Formula & Symmetry & Case & Method & Remark & Result \\
\hline
RbNbB2O6 & Pmn21 & holes & r²SCAN+SOC & - & highest power factor normalised by the relaxation time at room temperature 20 ×10¹⁰ W/(m K² s); highest power factor normalised by the relaxation time at 600 K 31 ×10¹⁰ W/(m K² s); highest power factor normalised by the relaxation time at 900 K 36 ×10¹⁰ W/(m K² s) \\
hexagonal Fe$_{3}$MgP$_{4}$Ru$_{3}$ & #187 & - & r2SCAN & - & N_3d(E$_{F}$) of Fe in states/(eV·Fe atom) 0.71; N_4d(E$_{F}$) of Ru in states/(eV·Ru atom) 0.47; N_3p(E$_{F}$) of P in states/(eV·P atom) 0.12 \\
monoclinic Al$_{2}$Cu$_{2}$SeTe$_{3}$ & #5 & V$_{Se}$ defect & HSE06 & further charges may be stable & ε(+2/0) − E$_{v}$ 0.12 eV; E$_{c}$ − ε(+2/0) 1.92 eV; acceptor ionization energy (0/-1) 1.17 eV; E$_{c}$ − ε(0/-1) 0.88 eV; ε(-1/-2) − E$_{v}$ 1.53 eV; E$_{c}$ − ε(-1/-2) 0.52 eV \\
Pb$_{3}$O$_{4}$(100) [Pbam] on SrCN$_{2}$(01$\bar{1}$2) [R$\bar{3}$m] & - & - & r²SCAN+rVV10 with HSE06 band edges & - & valence band offset E$_{v}$(film) − E$_{v}$(substrate) -0.537 eV; conduction band offset E$_{c}$(film) − E$_{c}$(substrate) -3.20 eV \\
tetragonal Hf$_{3}$IrMn$_{2}$ & #123 & Mo$_{Hf}$ defect (next to 6 Hf and 8 Mn), x_Mo = 16.7% & LDA (VWN) & - & density of states within about 0.4 eV of the Fermi energy 0.565 states/eV per atom; net magnetic moment of the simulation cell (spin only) 0.000 μ_B; maximum atom-resolved spin moment 0.000 μ_B \\
cubic GaMgNiSc & #216 & - & r2SCAN & - & shear modulus G 43.1 GPa; elastic modulus 112 GPa; Poisson's ratio σ 0.30; crystal density 5.06 g cm⁻³; inverse volume compressibility 91.2 GPa; universal elastic anisotropy (A$_{U}$) 1.9 \\
monoclinic AsP$_{2}$Sb$_{3}$Sc$_{6}$ & #12 & - & PBEsol & - & E$_{form}$ -1.2 eV per atom \\
tetragonal palladium monoselenide & #135 & with r2SCAN cell and atomic positions & CAM-B3LYP & - & computed E$_{g}$ (direct) 3.41 eV \\
monoclinic Al$_{2}$Au$_{3}$Zr$_{2}$ & #12 & - & r2SCAN & - & ε$_{1}$ at 633 nm 1.6; Im(ε) at 633 nm 24 \\
(0001) hexagonal GdNiP surface & #194 & terminated by a half-occupied layer of Gd over NiP, pattern: 2 of 2 that end so & r2SCAN & - & surface energy 1.9 J m-2 \\
Dy3InS6 & Pnnm & - & r2SCAN & 4f levels left out & E_above_hull 5 meV per atom; crystal density 6.21 g cm⁻³ \\
tetragonal Mo$_{4}$Ta$_{3}$W & #123 & - & r2SCAN & - & number of electrons in occupied 5d states per Ta atom 3.9; occupied Ta 5d band center relative to the Fermi level -2.18 eV; number of electrons in occupied 5d states per W atom 4.8; occupied W 5d band center relative to the Fermi level -2.68 eV; number of electrons in occupied 4d states per Mo atom 5.3; occupied Mo 4d band center relative to the Fermi level -2.23 eV \\
Mg2Ga2Sn & P4/mbm & - & r2SCAN & - & magnesium electric field gradient (V$_{zz}$) 1.22 ×10²¹ V/m²; Mg-site field-gradient asymmetry parameter 0.08; absolute value of eQV_zz/h at the magnesium nucleus 5.88 MHz; max. NQR freq. (Mg) 1.76 MHz; gallium electric field gradient (V$_{zz}$) -3.53 ×10²¹ V/m²; Ga-site field-gradient asymmetry parameter 0.15 \\
orthorhombic OPSiU & #26 & - & HSE06 & - & computed E$_{g}$ (direct) 0.37 eV \\
Cs4AgI3 & Cmmm & - & r²SCAN+rVV10 & - & silver electric field gradient (V$_{zz}$) -0.046 ×10²¹ V/m²; Ag-site field-gradient asymmetry parameter 0.77 \\
SrCaSn2Te4 & P2/m & - & HSE06+SOC & - & S$_{undoped}$(900 K) with DOS scattering 91 μV/K \\
monoclinic sodium indium double tungstate & #13 & electrons as charge carriers & r²SCAN+SOC & The electrons are so heavy that they may hop rather than move in bands, which the calculation assumes & Seebeck coefficient S at T = 600 K and doping concentration 1e+18 cm⁻³ -812 μV/K; Seebeck coefficient S at T = 600 K and doping concentration 1e+19 cm⁻³ -614 μV/K; Seebeck coefficient S at T = 600 K and doping concentration 1e+20 cm⁻³ -415 μV/K; Seebeck coefficient S at T = 600 K and doping concentration 1e+21 cm⁻³ -213 μV/K \\
orthorhombic PtRh$_{2}$V$_{3}$ & #74 & - & r2SCAN & - & shear modulus G 115 GPa; elastic modulus 295 GPa; Poisson's ratio σ 0.28; crystal density 11.2 g cm⁻³; inverse volume compressibility 226 GPa; universal elastic anisotropy (A$_{U}$) 1.2 \\
tetragonal Fr$_{2}$H$_{2}$Pt & #139 & - & r²SCAN+rVV10 & - & E$_{form}$ -0.3 eV per atom \\
tetragonal AsLa$_{2}$O$_{2}$SbZn$_{2}$ & #99 & 600 K & r2SCAN & - & single-grain lattice thermal conductivity κ$_{l}$ (a axis, 100 nm grain) 2.2 W m⁻¹ K⁻¹; intragrain lattice thermal conductivity along b for a grain size of 100 nm 2.2 W m⁻¹ K⁻¹; intragrain lattice thermal conductivity along c for a grain size of 100 nm 0.74 W m⁻¹ K⁻¹ \\
HfRuGe & Pnma & -1% biaxial strain in the (100) plane & HSE06 & - & density of states within about 0.4 eV of the Fermi energy 0.200 states/eV per atom \\
LiHf3N4 & Pm-3m & (100) surface & r2SCAN & - & surface energy 1.5 J m-2 \\
hexagonal trilithium nitride & #191 & biaxially strained by +2.4% in the (0001) plane, cell otherwise fixed & PET-OMat-S (machine-learned potential) & - & strain energy 5.968 meV per atom; average in-plane normal stress (+ tensile, − compressive) 3.437 GPa \\
monoclinic Ag$_{2}$S$_{8}$U$_{3}$ & #12 & - & r²SCAN+rVV10 & - & effective mass of electrons 0.72 m₀ \\